Fe2P-type Pt2Ge / DFT (r2SCAN) / volume of the unit cell 139.3 Å³ / number of formula units Z 3
calcite-type InBO3 / r2SCAN+rVV10 / cell volume (hexagonal axes, Z = 6) 312.0 Å³ / volume per atom 10.40 Å³
MnSi2Bi in P1 / r2SCAN+rVV10 / unit cell volume 2883 Å³ / number of atoms in the cell 160
triclinic GeAs in P-1 / DFT (r2SCAN) / unit-cell volume 2254 Å³ / number of atoms in the cell 60
AlGe3MoN5 in P-3m1 / DFT (r2SCAN) / unit cell volume 256.4 Å³ / number of atoms in the cell 20 / volume per atom 12.82 Å³
cubic ZrP / DFT-PBEsol / unit cell volume 143.5 Å³ / number of formula units Z 4 / volume per atom 17.94 Å³
YIr2Si2 in I4/mmm / DFT (r2SCAN) / unit cell volume 163.9 Å³ / number of atoms in the cell 10
monoclinic BiP4TaO10 in Pc / DFT (r2SCAN) / volume of the unit cell 472.3 Å³ / number of formula units Z 2
monoclinic Tl3GaP4 in Pm / DFT-PBEsol / unit cell volume (8 atoms) 201.4 Å³
tetragonal Pd2NCl in P4_2 / DFT-PBE / unit cell volume (Z = 4) 317.6 Å³
zinc-blende ZnS in F-43m / DFT-PBE / unit-cell volume (Z = 4) 160.8 Å³ / volume per atom 20.10 Å³
KInO2 in R-3m / DFT-PBEsol / cell volume V (hexagonal axes, 12 atoms) 172.6 Å³
orthorhombic Zr2Mn2TlAl in Cmcm / DFT-PBE / unit cell volume 433.4 Å³ / number of formula units Z 4
rhombohedral AgTaO3 in R3c / MACE-MPA-0+D3(BJ) (machine-learned potential) / volume of the conventional unit cell (hexagonal axes, Z = 6) 367.8 Å³ / volume per atom 12.26 Å³
cubic CoPdNi4 in F-43m / MACE-MPA-0 (machine-learned potential) / unit cell volume 292.5 Å³ / number of formula units Z 4
tetragonal RuPdGe in P4/nmm / DFT (LDA) / unit cell volume 87.96 Å³ / number of atoms in the cell 6 / volume per atom 14.66 Å³
rhombohedral PtNiCu2 in R3m / optB88-vdW / cell volume V (hexagonal axes) 154.5 Å³ / number of atoms in the cell 12
cubic ZnTe in F-43m / PET-OMat-S (machine-learned potential) / cell volume V (8 atoms) 236.3 Å³
tetragonal LiTaWO6 in P-42_1m / DFT (r2SCAN) / unit cell volume 205.6 Å³ / number of atoms in the cell 18
monoclinic Ca3AlN3 in C2/m / DFT-PBE / unit cell volume 413.6 Å³ / number of atoms in the cell 28
HgC2O2F3 in P-1 / r2SCAN+rVV10 / cell volume V 216.3 Å³ / number of atoms in the cell 16
PdAu4Ag3 in I4/mmm / hybrid DFT (HSE06) / cell volume 275.0 Å³ / number of formula units Z 2 / volume per atom 17.19 Å³
trigonal Nb2W2S7Se in P3m1 / rev-vdW-DF2 / volume of the conventional unit cell 226.9 Å³ / number of formula units Z 1
hexagonal BaIn2 in P6/mmm / DFT (r2SCAN) / unit cell volume (Z = 1) 108.8 Å³ / volume per atom 36.27 Å³